Calculated properties

compound; symmetry; theory; repeat distance per layer in the bulk [Å]; shortest interlayer contact [Å]
CeCdBr6; C2/m; r2SCAN+rVV10; 5.85; 3.90
GaSe₂; P1̄; r2SCAN+rVV10; 5.40; 3.57
Sr2NiRhGe2; Ibam; r2SCAN+rVV10; 8.81; 4.44